When In3AlPSb3 in R3m (lattice fixed to that of Ga3AlPSb3) is calculated with r²SCAN, the D(E) averaged from about 0.2 eV below to about 0.2 eV above EF is 0.021 states/eV per atom.
We ran r2SCAN+rVV10 on the (110) surface plane of Zr4VCN4 in I4mm (d_slab = 4.5 Å) and found that its D(E) averaged from about 0.2 eV below to about 0.2 eV above EF is 0.464 states/eV per atom, its spin polarisation of the electronic states near the Fermi level is 7.09 % and its largest atomic spin magnetic moment is 1.690 μ_B.
We ran PBEsol on Ta5V in Cmmm and found that its D(E) averaged from about 0.2 eV below to about 0.2 eV above EF is 1.436 states/eV per atom, its G_VRH is 61.98 GPa, its E_VRH is 168.9 GPa, its Poisson's ratio (Voigt–Reuss–Hill average) is 0.362, its vL (polycrystal) is 4.292 km/s and its polycrystalline transverse sound velocity is 1.993 km/s.
When WAu5 in Cmmm is calculated with r²SCAN, the D(E) averaged from about 0.2 eV below to about 0.2 eV above EF is 0.702 states/eV per atom.
Experiment gives unstrained MnPd (P4/mmm) an ordered moment of 4.4 μB (for Mn, neutron diffraction). We ran LDA on CsCl-type MnPd ((110)-plane biaxial strain: +2%) (remark: not the ground state) and found that its D(E) averaged from about 0.2 eV below to about 0.2 eV above EF is 0.672 states/eV per atom, its spin polarisation of the electronic states near the Fermi level is -59.63 %, its largest atomic spin magnetic moment is 3.712 μ_B and its average in-plane stress (tensile positive) is 4.893 GPa.
We ran revTPSS on NbNi2Al5 in I4/mmm and found that its D(E) averaged from about 0.2 eV below to about 0.2 eV above EF is 0.290 states/eV per atom.
When V6GePb in Pm-3 (under 6 GPa pressure) is calculated with r2SCAN+rVV10, the D(E) averaged from about 0.2 eV below to about 0.2 eV above EF is 1.433 states/eV per atom.
When Y2Cr2Si3 in C2/m is calculated with LDA, the D(E) averaged from about 0.2 eV below to about 0.2 eV above EF is 0.733 states/eV per atom.
When Fe7Co2 in P-3m1 ((0001)-plane biaxial strain: +0.5%) is calculated with optPBE-vdW, the D(E) averaged from about 0.2 eV below to about 0.2 eV above EF is 0.544 states/eV per atom, the spin polarisation of the electronic states near the Fermi level is -7.61 %, the largest atomic spin magnetic moment is 2.608 μ_B, the E(ε) − E(0) is 0.593 meV per atom and the average in-plane stress (tensile positive) is 1.852 GPa.
We ran HSE06 on CoNiCuSn2 in P3m1 and found that its D(E) averaged from about 0.2 eV below to about 0.2 eV above EF is 0.379 states/eV per atom, its G_VRH is 60.40 GPa, its E_VRH is 157.7 GPa, its C11 is 227.1 GPa, its C12 is 114.4 GPa and its C13 is 73.65 GPa.
We ran r2SCAN+SOC on ScNb3Zr2 in P-62m (lattice fixed to that of ScHf3Zr2) and found that its D(E) averaged from about 0.2 eV below to about 0.2 eV above EF is 1.242 states/eV per atom.
We ran r²SCAN on the (100) surface plane of Nb3B4 in Immm (d_slab = 6.3 Å) and found that its D(E) averaged from about 0.2 eV below to about 0.2 eV above EF is 0.374 states/eV per atom.
We ran r2SCAN+rVV10 on RhAg4 in I4/m (+1.2% [001] uniaxial strain) and found that its D(E) averaged from about 0.2 eV below to about 0.2 eV above EF is 0.427 states/eV per atom.
When the (100) surface plane of LaYBC2 in I4mm (d_slab = 5.6 Å) is calculated with PBEsol, the D(E) averaged from about 0.2 eV below to about 0.2 eV above EF is 0.655 states/eV per atom.
We ran optB86b-vdW+SOC on Ti2Sn in P63/mmc (remark: doubtful) and found that its D(E) averaged from about 0.2 eV below to about 0.2 eV above EF is 0.591 states/eV per atom.
When Cu2IrGa in P4/mmm is calculated with MS-B86bl, the D(E) averaged from about 0.2 eV below to about 0.2 eV above EF is 0.310 states/eV per atom and the average Fermi velocity is 5.982 10⁵ m/s.
We ran HSEsol on RuNi2Cu3 in Pm ((010)-plane biaxial strain: +2%) and found that its D(E) averaged from about 0.2 eV below to about 0.2 eV above EF is 0.499 states/eV per atom.
We ran LDA on SrRuAl2 in Cmcm and found that its D(E) averaged from about 0.2 eV below to about 0.2 eV above EF is 0.736 states/eV per atom.
When HfZrIn in P4/nmm ((110)-plane biaxial strain: -3.6%) is calculated with r²SCAN, the D(E) averaged from about 0.2 eV below to about 0.2 eV above EF is 0.734 states/eV per atom, the E(ε) − E(0) is 45.94 meV per atom and the average in-plane stress (tensile positive) is -9.615 GPa.
We ran HSE06 on the (10-10) surface of LaAg3In2 in P63/mmc (8.3 Å film) (remark: doubtful) and found that its D(E) averaged from about 0.2 eV below to about 0.2 eV above EF is 0.419 states/eV per atom.
When TiCoCuNi in F-43m (lattice fixed to that of TiCoCuAl) is calculated with PBEsol, the D(E) averaged from about 0.2 eV below to about 0.2 eV above EF is 1.336 states/eV per atom, the average Fermi velocity is 1.706 10⁵ m/s, the spin polarisation of the electronic states near the Fermi level is -22.64 %, the C11 is 66.30 GPa, the C12 is 133.2 GPa and the C44 is 81.10 GPa.
When Hf5FeAg4 in P4/mmm is calculated with r²SCAN, the D(E) averaged from about 0.2 eV below to about 0.2 eV above EF is 0.819 states/eV per atom, the spin polarisation of the electronic states near the Fermi level is 11.09 % and the largest atomic spin magnetic moment is 1.324 μ_B.
We ran r²SCAN on Hf4VCN4 in I4mm (remark: doubtful: the run may have ended in a false, metastable or unconverged electronic or spin state) and found that its D(E) averaged from about 0.2 eV below to about 0.2 eV above EF is 0.449 states/eV per atom and its largest atomic spin magnetic moment is 0.000 μ_B.
We ran LDA on Au2In in Fd-3m (remark: doubtful) and found that its D(E) averaged from about 0.2 eV below to about 0.2 eV above EF is 0.445 states/eV per atom.
We ran r²SCAN on TiNb in Pmmn and found that its D(E) averaged from about 0.2 eV below to about 0.2 eV above EF is 1.633 states/eV per atom.
When Au2CuSnTe4 in I-42m is calculated with OFR2, the D(E) averaged from about 0.2 eV below to about 0.2 eV above EF is 0.427 states/eV per atom.
When ZrTi3N4 in I4/mmm is calculated with r2SCAN+SOC, the D(E) averaged from about 0.2 eV below to about 0.2 eV above EF is 0.416 states/eV per atom.
When the (100) surface plane of CuInSn in P4/nmm (d_slab = 9.0 Å) is calculated with LDA (remark: doubtful), the D(E) averaged from about 0.2 eV below to about 0.2 eV above EF is 0.351 states/eV per atom.
We ran v2-sregTM on B2 RhAl in Pm-3m (+1% uniaxial strain along [110]) and found that its D(E) averaged from about 0.2 eV below to about 0.2 eV above EF is 0.283 states/eV per atom and its average Fermi velocity is 5.472 10⁵ m/s.
When Au3AsSe4 in P-43m (lattice fixed to that of Ag3AsSe4) is calculated with r²SCAN, the D(E) averaged from about 0.2 eV below to about 0.2 eV above EF is 0.560 states/eV per atom.
When niobium subcarbide in P-3m1 is calculated with PBEsol, the D(E) averaged from about 0.2 eV below to about 0.2 eV above EF is 0.491 states/eV per atom, the average Fermi velocity is 2.945 10⁵ m/s, the direction-averaged ωp is 3.188 eV, the in-plane Drude plasma frequency is 3.160 eV, the ρ × λ (directional average) is 19.48 10⁻¹⁶ Ω m² and the basal-plane ρλ is 19.44 10⁻¹⁶ Ω m².
When NiIn4 in Pm-3m is calculated with LDA, the D(E) averaged from about 0.2 eV below to about 0.2 eV above EF is 0.574 states/eV per atom.